Crystal	Space group	Method	Reflectivity at 450 nm [%]	Reflectivity at 550 nm [%]	Reflectivity at 633 nm [%]	Reflectivity at 650 nm [%]
TiW	P2<sub>1</sub>/m	r²SCAN	50	51	54	55
ScNi4Au	F-43m	r²SCAN	53	62	69	69
La<sub>9</sub>Ga<sub>4</sub>	I4/m	r²SCAN	62	62	61	61
BaNi2Si2	P4/nmm	r²SCAN	41	49	52	52
Y3Au4In2	Amm2	r²SCAN	49	54	57	58
MgGa<sub>6</sub>Sn	P4/mmm	r²SCAN	90	90	89	89
LaCoRuGa<sub>2</sub>	I-4m2	r²SCAN	46	49	53	55
SnNbS<sub>2</sub>	P-6m2	r²SCAN	42	44	47	48